{"compound": "K₅PS", "space_group": "#123", "method": "DFT (r2SCAN)", "volume of the conventional unit cell [Å³]": 224.8, "number of formula units Z": 1}
{"compound": "MgPd2Al", "space_group": "Fm-3m", "method": "r2SCAN-L", "volume of the conventional unit cell (16 atoms) [Å³]": 239.1}
{"compound": "CuSe₃Br", "space_group": "#53", "method": "HSE06+D3", "volume of the conventional unit cell (20 atoms) [Å³]": 465.8}
{"compound": "SnSSe", "space_group": "#8", "method": "SevenNet-l3i5+D3(BJ) (machine-learned potential)", "volume of the conventional unit cell [Å³]": 146.8, "number of atoms in the cell": 6, "volume per atom [Å³]": 24.47}
{"compound": "K₂MgZnSTe₂", "space_group": "#8", "method": "DFT (PBEsol)", "volume of the conventional unit cell [Å³]": 420.6, "number of atoms in the cell": 14}
{"compound": "Na4CrSbO6", "space_group": "C2", "method": "r2SCAN+U", "volume of the conventional unit cell [Å³]": 269.5, "number of formula units Z": 2}
{"compound": "ordered CuI₀.₅Cl₀.₅", "space_group": "#115", "method": "DFT-LDA", "volume of the conventional unit cell [Å³]": 84.82, "number of atoms in the cell": 4}
{"compound": "MgZr₂Ga", "space_group": "#123", "method": "MS2", "volume of the conventional unit cell [Å³]": 78.67, "number of atoms in the cell": 4}